Computed values

formula; space group; case; functional; remark; result
Ca₅As₄; Cmce, no. 64; p-type carriers; r2SCAN+SOC; The undoped crystal's own electrons and holes change the coefficient by 10 μV/K or more up to 10¹⁹ per cm³ at 600 K and up to 10²⁰ at 900 K, and the second set's often at heavier doping and lower temperature too. Those values, of which some even have their sign reversed, hang on the gap, and on giving electrons and holes the same relaxation time. r2SCAN usually makes a gap too narrow. HSE06 gives these bands a gap of 0.80 eV; "thermopower at room temperature for a doping level of 1e+18 cm⁻³ 471 μV K⁻¹; thermopower at room temperature for a doping level of 1e+19 cm⁻³ 276 μV K⁻¹; thermopower at room temperature for a doping level of 1e+20 cm⁻³ 109 μV K⁻¹; thermopower at room temperature for a doping level of 1e+21 cm⁻³ 27 μV K⁻¹"
ZnPtF₆; R-3, no. 148; n-type conduction; HSE06+SOC; -; "thermopower at room temperature for a doping level of 1e+18 cm⁻³ -701 μV K⁻¹; thermopower at room temperature for a doping level of 1e+19 cm⁻³ -502 μV K⁻¹; thermopower at room temperature for a doping level of 1e+20 cm⁻³ -306 μV K⁻¹; thermopower at room temperature for a doping level of 1e+21 cm⁻³ -128 μV K⁻¹"
Pd₃Ga₇; Im-3m, no. 229; p-type carriers; r2SCAN+SOC; The undoped crystal's own electrons and holes change the coefficient by 10 μV/K or more up to 10²¹ per cm³ at 300 K, up to 10²¹ at 600 K and up to 10²¹ at 900 K, and the second set's often at heavier doping and lower temperature too. Those values hang on the overlap, and on giving electrons and holes the same relaxation time. HSE06 gives these bands no gap; "thermopower at room temperature for a doping level of 1e+18 cm⁻³ 2 μV K⁻¹; thermopower at room temperature for a doping level of 1e+19 cm⁻³ 2 μV K⁻¹; thermopower at room temperature for a doping level of 1e+20 cm⁻³ 1 μV K⁻¹; thermopower at room temperature for a doping level of 1e+21 cm⁻³ 2 μV K⁻¹"
ScNbO₄; Pnc2, no. 30; n-type conduction; r2SCAN+SOC; -; "thermopower at room temperature for a doping level of 1e+18 cm⁻³ -686 μV K⁻¹; thermopower at room temperature for a doping level of 1e+19 cm⁻³ -489 μV K⁻¹; thermopower at room temperature for a doping level of 1e+20 cm⁻³ -296 μV K⁻¹; thermopower at room temperature for a doping level of 1e+21 cm⁻³ -135 μV K⁻¹"
Ag2Ga2SeS3; C2; holes; r2SCAN+SOC; -; "thermopower at room temperature for a doping level of 1e+18 cm⁻³ 528 μV K⁻¹; thermopower at room temperature for a doping level of 1e+19 cm⁻³ 337 μV K⁻¹; thermopower at room temperature for a doping level of 1e+20 cm⁻³ 184 μV K⁻¹; thermopower at room temperature for a doping level of 1e+21 cm⁻³ 92 μV K⁻¹"
Ca₄YO(BO₃)₃; Cm, no. 8; n-type conduction; r2SCAN+SOC; -; "thermopower at room temperature for a doping level of 1e+18 cm⁻³ -449 μV K⁻¹; thermopower at room temperature for a doping level of 1e+19 cm⁻³ -256 μV K⁻¹; thermopower at room temperature for a doping level of 1e+20 cm⁻³ -100 μV K⁻¹; thermopower at room temperature for a doping level of 1e+21 cm⁻³ -33 μV K⁻¹"
Sc₄OsCl₄; C2/c, no. 15; n-type conduction; HSE06+SOC; -; "thermopower at room temperature for a doping level of 1e+18 cm⁻³ -739 μV K⁻¹; thermopower at room temperature for a doping level of 1e+19 cm⁻³ -540 μV K⁻¹; thermopower at room temperature for a doping level of 1e+20 cm⁻³ -344 μV K⁻¹; thermopower at room temperature for a doping level of 1e+21 cm⁻³ -155 μV K⁻¹"
YInO3; R-3c; electrons; HSE06+SOC; -; "thermopower at room temperature for a doping level of 1e+18 cm⁻³ -382 μV K⁻¹; thermopower at room temperature for a doping level of 1e+19 cm⁻³ -193 μV K⁻¹; thermopower at room temperature for a doping level of 1e+20 cm⁻³ -58 μV K⁻¹"
K₂Ni₃S₄; Fddd, no. 70; n-type conduction; HSE06+SOC; -; "thermopower at room temperature for a doping level of 1e+18 cm⁻³ -658 μV K⁻¹; thermopower at room temperature for a doping level of 1e+19 cm⁻³ -460 μV K⁻¹; thermopower at room temperature for a doping level of 1e+20 cm⁻³ -267 μV K⁻¹; thermopower at room temperature for a doping level of 1e+21 cm⁻³ -96 μV K⁻¹"
X2-Y₂SiO₅; C2/c, no. 15; n-type conduction; HSE06+SOC; -; "thermopower at room temperature for a doping level of 1e+18 cm⁻³ -418 μV K⁻¹; thermopower at room temperature for a doping level of 1e+19 cm⁻³ -226 μV K⁻¹; thermopower at room temperature for a doping level of 1e+20 cm⁻³ -78 μV K⁻¹; thermopower at room temperature for a doping level of 1e+21 cm⁻³ -11 μV K⁻¹"
Na₂SrP₄O₁₂; P4/nbm, no. 125; n-type conduction; r2SCAN+SOC; -; "thermopower at room temperature for a doping level of 1e+18 cm⁻³ -406 μV K⁻¹; thermopower at room temperature for a doping level of 1e+19 cm⁻³ -215 μV K⁻¹; thermopower at room temperature for a doping level of 1e+20 cm⁻³ -68 μV K⁻¹"
Tl2PbZrSe4; C2/c; holes; r2SCAN+SOC; The undoped crystal's own electrons and holes change the coefficient by 10 μV/K or more up to 10¹⁸ per cm³ at 900 K, and the second set's often at heavier doping and lower temperature too. Those values hang on the gap, and on giving electrons and holes the same relaxation time. r2SCAN usually makes a gap too narrow. HSE06 gives these bands a gap of 0.82 eV; "thermopower at room temperature for a doping level of 1e+18 cm⁻³ 349 μV K⁻¹; thermopower at room temperature for a doping level of 1e+19 cm⁻³ 165 μV K⁻¹; thermopower at room temperature for a doping level of 1e+20 cm⁻³ 46 μV K⁻¹"
CuGa₃As₂Te₂; P-4m2, no. 115; p-type carriers; HSE06+SOC; -; "thermopower at room temperature for a doping level of 1e+18 cm⁻³ 346 μV K⁻¹; thermopower at room temperature for a doping level of 1e+19 cm⁻³ 186 μV K⁻¹; thermopower at room temperature for a doping level of 1e+20 cm⁻³ 97 μV K⁻¹; thermopower at room temperature for a doping level of 1e+21 cm⁻³ 45 μV K⁻¹"
Ag₆SiO₄(SeO₄); I4₁/amd, no. 141; p-type carriers; r2SCAN+SOC; The undoped crystal's own electrons and holes change the coefficient by 10 μV/K or more up to 10²⁰ per cm³ at 300 K, up to 10²⁰ at 600 K and up to 10²¹ at 900 K, and the second set's often at heavier doping and lower temperature too. Those values, of which some even have their sign reversed, hang on the gap, and on giving electrons and holes the same relaxation time. r2SCAN can close a real gap. HSE06 gives these bands a gap of 0.81 eV; "thermopower at room temperature for a doping level of 1e+18 cm⁻³ -44 μV K⁻¹; thermopower at room temperature for a doping level of 1e+20 cm⁻³ 129 μV K⁻¹"
Cd4TeS3; R3m; holes; r2SCAN+SOC; The undoped crystal's own electrons and holes change the coefficient by 10 μV/K or more up to 10¹⁹ per cm³ at 300 K, up to 10¹⁹ at 600 K and up to 10²⁰ at 900 K, and the second set's often at heavier doping and lower temperature too. Those values, of which some even have their sign reversed, hang on the gap, and on giving electrons and holes the same relaxation time. r2SCAN usually makes a gap too narrow. HSE06 gives these bands a gap of 0.37 eV; "thermopower at room temperature for a doping level of 1e+18 cm⁻³ 19 μV K⁻¹; thermopower at room temperature for a doping level of 1e+19 cm⁻³ 161 μV K⁻¹; thermopower at room temperature for a doping level of 1e+20 cm⁻³ 47 μV K⁻¹"
BaIn₂O₄; Pnma, no. 62; p-type carriers; r2SCAN+SOC; -; "thermopower at room temperature for a doping level of 1e+18 cm⁻³ 777 μV K⁻¹; thermopower at room temperature for a doping level of 1e+19 cm⁻³ 578 μV K⁻¹; thermopower at room temperature for a doping level of 1e+20 cm⁻³ 380 μV K⁻¹; thermopower at room temperature for a doping level of 1e+21 cm⁻³ 184 μV K⁻¹"
NaLiSe; Pnma, no. 62; n-type conduction; r2SCAN+SOC; -; "thermopower at room temperature for a doping level of 1e+18 cm⁻³ -322 μV K⁻¹; thermopower at room temperature for a doping level of 1e+19 cm⁻³ -142 μV K⁻¹; thermopower at room temperature for a doping level of 1e+20 cm⁻³ -38 μV K⁻¹"
Bi7O5F11; C2; electrons; r2SCAN+SOC; -; "thermopower at room temperature for a doping level of 1e+18 cm⁻³ -613 μV K⁻¹; thermopower at room temperature for a doping level of 1e+19 cm⁻³ -415 μV K⁻¹; thermopower at room temperature for a doping level of 1e+20 cm⁻³ -223 μV K⁻¹; thermopower at room temperature for a doping level of 1e+21 cm⁻³ -71 μV K⁻¹"
Ba₃Zr₂TiO₉; P-3m1, no. 164; p-type carriers; HSE06+SOC; -; "thermopower at room temperature for a doping level of 1e+18 cm⁻³ 735 μV K⁻¹; thermopower at room temperature for a doping level of 1e+19 cm⁻³ 537 μV K⁻¹; thermopower at room temperature for a doping level of 1e+20 cm⁻³ 341 μV K⁻¹; thermopower at room temperature for a doping level of 1e+21 cm⁻³ 156 μV K⁻¹"
Li₂SnS₃; C2/c, no. 15; p-type carriers; HSE06+SOC; -; "thermopower at room temperature for a doping level of 1e+18 cm⁻³ 663 μV K⁻¹; thermopower at room temperature for a doping level of 1e+19 cm⁻³ 465 μV K⁻¹; thermopower at room temperature for a doping level of 1e+20 cm⁻³ 271 μV K⁻¹; thermopower at room temperature for a doping level of 1e+21 cm⁻³ 103 μV K⁻¹"
RhSbS4; C2/m; holes; HSE06+SOC; -; "thermopower at room temperature for a doping level of 1e+18 cm⁻³ 578 μV K⁻¹; thermopower at room temperature for a doping level of 1e+19 cm⁻³ 380 μV K⁻¹; thermopower at room temperature for a doping level of 1e+20 cm⁻³ 186 μV K⁻¹; thermopower at room temperature for a doping level of 1e+21 cm⁻³ 55 μV K⁻¹"
Ag2HgSnSe3S; Cm; electrons; HSE06+SOC; -; "thermopower at room temperature for a doping level of 1e+18 cm⁻³ -195 μV K⁻¹; thermopower at room temperature for a doping level of 1e+19 cm⁻³ -64 μV K⁻¹"
Ca₂Ag₃TaO₆; C2/m, no. 12; p-type carriers; HSE06+SOC; -; "thermopower at room temperature for a doping level of 1e+18 cm⁻³ 792 μV K⁻¹; thermopower at room temperature for a doping level of 1e+19 cm⁻³ 594 μV K⁻¹; thermopower at room temperature for a doping level of 1e+20 cm⁻³ 396 μV K⁻¹; thermopower at room temperature for a doping level of 1e+21 cm⁻³ 200 μV K⁻¹"
Ca2HfO4; Pbam; electrons; HSE06+SOC; -; "thermopower at room temperature for a doping level of 1e+18 cm⁻³ -449 μV K⁻¹; thermopower at room temperature for a doping level of 1e+19 cm⁻³ -255 μV K⁻¹; thermopower at room temperature for a doping level of 1e+20 cm⁻³ -95 μV K⁻¹; thermopower at room temperature for a doping level of 1e+21 cm⁻³ -26 μV K⁻¹"